Simulation summary

When molybdenum sulfide selenide (space group P3̄m1) is calculated with r²SCAN+rVV10, the volume of the conventional unit cell is 117.1 Å³ and the number of atoms in the cell is 6.

We ran r²SCAN+rVV10 on cesium hexachloroplumbate(IV) (space group Fm3̄m) and found that its volume of the conventional unit cell (Z = 4) is 1110 Å³.

When NaSbTe2 (space group R-3m) is calculated with PET-OMat-S+D3(BJ) (machine-learned potential), the volume of the conventional unit cell (hexagonal axes, Z = 3) is 363.4 Å³ and the volume per atom is 30.28 Å³.

We ran DFT (r2SCAN) on W₇Mo (space group P4/mmm) and found that its volume of the conventional unit cell is 127.0 Å³, its number of formula units Z is 1 and its volume per atom is 15.88 Å³.

When HfTa₂ (space group Fd3̄m) is calculated with DFT (r2SCAN), the volume of the conventional unit cell is 476.2 Å³ and the number of atoms in the cell is 24.

We ran DFT (r2SCAN) on MgAu₄ (space group I4/m) and found that its volume of the conventional unit cell (Z = 2) is 173.8 Å³.

We ran MS1 on MoAl4 (space group R-3m) and found that its volume of the conventional unit cell (hexagonal axes) is 241.0 Å³ and its number of atoms in the cell is 15.

When tetragonal TlS (space group I4/mcm) is calculated with rev-vdW-DF2, the volume of the conventional unit cell is 426.7 Å³ and the number of atoms in the cell is 16.

When TiTa₂Te₆ (space group C2/m) is calculated with r²SCAN+rVV10, the volume of the conventional unit cell (Z = 2) is 499.5 Å³.

When Ba₅O₄ (space group Immm) is calculated with r²SCAN+rVV10, the volume of the conventional unit cell (Z = 2) is 432.5 Å³.

When Fe₂Ir₂O₇ (space group Fd3̄m) is calculated with PET-OMat-S (machine-learned potential) (remark: not the ground state), the volume of the conventional unit cell is 943.4 Å³, the number of atoms in the cell is 88 and the volume per atom is 10.72 Å³.

When BaGeSi₃O₉ (space group Ama2) is calculated with DFT (r2SCAN), the volume of the conventional unit cell is 711.2 Å³, the number of formula units Z is 4 and the volume per atom is 12.70 Å³.

We ran DFT (r2SCAN) on Sr₂TiSiO₆ (space group P1̄) and found that its volume of the conventional unit cell (80 atoms) is 1176 Å³.

When Pt₂Au (space group P3̄m1) is calculated with EAM (force field), the volume of the conventional unit cell is 49.10 Å³ and the number of atoms in the cell is 3.

We ran DFT (r2SCAN) on Nb₃Zn₃C (space group Fd3̄m) and found that its volume of the conventional unit cell is 1609 Å³ and its number of atoms in the cell is 112.

We ran SCAN+rVV10 on ordered Sn₀.₂₅Ge₀.₁₂₅Si₀.₆₂₅ (space group Cmm2) and found that its volume of the conventional unit cell (16 atoms) is 374.4 Å³ and its volume per atom is 23.40 Å³.

When RbBa₂PdH₅ (space group I4/mcm) is calculated with DFT (r2SCAN), the volume of the conventional unit cell is 685.8 Å³, the number of formula units Z is 4 and the volume per atom is 19.05 Å³.

When SrSiO3 (space group Pm-3m) is calculated with DFT (r2SCAN), the volume of the conventional unit cell is 49.12 Å³, the number of atoms in the cell is 5 and the volume per atom is 9.825 Å³.

We ran WC on δ-HAlO₂ (space group Pmn2₁) and found that its volume of the conventional unit cell is 55.84 Å³ and its number of formula units Z is 2.

When EuCu₂Ga₂ (space group P4/nmm) is calculated with DFT (r2SCAN), the volume of the conventional unit cell is 179.1 Å³, the number of atoms in the cell is 10 and the volume per atom is 17.91 Å³.

When MnGaAl₂ (space group I4/mmm) is calculated with DFT (PBEsol), the volume of the conventional unit cell is 109.9 Å³ and the number of atoms in the cell is 8.

When Ba₂Zr₂AsP (space group Imma) is calculated with PET-OMAD-S (machine-learned potential), the volume of the conventional unit cell is 757.0 Å³ and the number of formula units Z is 4.

We ran DFT (PBEsol) on LiMgGe (space group Pmmn) and found that its volume of the conventional unit cell (Z = 2) is 103.3 Å³.

When MgTi₂V₂N₅ (space group C2/m) is calculated with DFT (r2SCAN), the volume of the conventional unit cell (Z = 2) is 186.0 Å³.

When TaSnS4 (space group P2/m) is calculated with PBE+D3(BJ), the volume of the conventional unit cell (6 atoms) is 127.8 Å³.

When MgZn₂O₃ (space group P3̄m1) is calculated with rigid-ion Morse (force field), the volume of the conventional unit cell is 55.26 Å³, the number of atoms in the cell is 6 and the volume per atom is 9.210 Å³.

When YbIrSn (space group P6̄2m) is calculated with DFT (r2SCAN), the volume of the conventional unit cell (9 atoms) is 187.5 Å³ and the volume per atom is 20.83 Å³.

We ran PBE+D3 on ytterbium (space group Fm3̄m) and found that its volume of the conventional unit cell (4 atoms) is 132.0 Å³.

When CuZnTe₂ (space group I4̄2d) is calculated with r²SCAN+rVV10, the volume of the conventional unit cell (Z = 4) is 419.2 Å³ and the volume per atom is 26.20 Å³.

We ran DFT (r2SCAN) on GeCO4 (space group F-43m) and found that its volume of the conventional unit cell is 362.6 Å³ and its number of atoms in the cell is 24.

We ran hybrid DFT (HSE06) on Ta₅Mo (space group P4/mmm) and found that its volume of the conventional unit cell (6 atoms) is 105.5 Å³.

When Sr2InSn (space group P21/m) is calculated with DFT (r2SCAN), the volume of the conventional unit cell is 285.1 Å³ and the number of atoms in the cell is 8.